Computed values

CaPt2InGe (space group P4/nmm) by r²SCAN -> absorption cross section per particle volume (C_abs/V) for a small sphere immersed in water, 400 to 700 nm 29 μm²/μm³, absorption cross section per particle volume (C_abs/V) for a small sphere immersed in water, 700 to 1350 nm 6.1 μm²/μm³
CaGeO3 perovskite (space group Pnma, #62), point defect Vac_Ca by r²SCAN with HSE06 band edges -> transition level (2+/-) above Ev 0.94 eV, transition level (2+/-) below Ec 2.94 eV, double acceptor level (-/2-) above Ev 1.32 eV, double acceptor level (-/2-) below Ec 2.56 eV
Y2Co2Sn (space group Cmmm, #65) by r²SCAN -> tin 5p occupation number per atom 3.1, EF-referenced center of mass of the occupied Sn 5p partial DOS -2.31 eV
Ba2PF (space group C2/c, #15) by r²SCAN -> net magnetic moment μ 0.0 μ_B/atom